Computed values

r2SCAN gives Cr2Co3 [I4/mmm] (remark: doubtful) a unit cell volume of 107.3 Å³ and a number of formula units Z of 2.
HSE06 gives In2Al4N5P [P3m1] a unit cell volume of 161.0 Å³ and a number of atoms in the cell of 12.
r2SCAN gives CdHg3Zn4Se8 [P3m1] a volume of the unit cell (16 atoms) of 414.8 Å³ and a volume per atom of 25.92 Å³.
r²SCAN+rVV10 gives RaGa2Te4 [I422] a cell volume V of 507.8 Å³ and a number of formula units Z of 2.
r2SCAN gives ZrAuZnSn [Pmmm] a volume of the conventional unit cell of 75.80 Å³, a number of atoms in the cell of 4 and a volume per atom of 18.95 Å³.
r²SCAN+rVV10 predicts that Na2US3 [C2/m] has a volume of the unit cell of 545.5 Å³ and a number of formula units Z of 4.
r2SCAN gives MnAc2O4 [I4/mmm] (remark: doubtful) a volume of the conventional unit cell (Z = 2) of 212.7 Å³.
PBE+D3(BJ) gives Al2AsPO8 [P222] a unit-cell volume (Z = 1) of 175.6 Å³.
PET-OMat-S (machine-learned potential) gives Co3AgAu2Sb6 [R-3] a unit cell volume (hexagonal axes, Z = 3) of 731.6 Å³.
PET-MAD-S 1.6 (machine-learned potential) gives Cs2SnAs2 [Ibam] a unit-cell volume (20 atoms) of 814.2 Å³.
r2SCAN predicts that La3Rh2Pt [R-3c] has a cell volume (hexagonal axes) of 915.8 Å³, a number of formula units Z of 6 and a volume per atom of 25.44 Å³.
r2SCAN gives PuMo6S8 [R-3] a unit cell volume (hexagonal axes, 45 atoms) of 826.2 Å³.
r2SCAN predicts that Pb2SSe [C2/m] has a unit cell volume of 448.6 Å³ and a number of formula units Z of 4.
HISS gives AgTi4 [I4/mmm] a volume of the unit cell (Z = 2) of 171.8 Å³.
r2SCAN predicts that Hf2AuNiCu2In2 [P-4m2] has a unit cell volume (Z = 1) of 132.7 Å³ and a volume per atom of 16.58 Å³.
r2SCAN gives LaNi3Pt2 [Cmmm] a cell volume V (Z = 2) of 190.2 Å³ and a volume per atom of 15.85 Å³.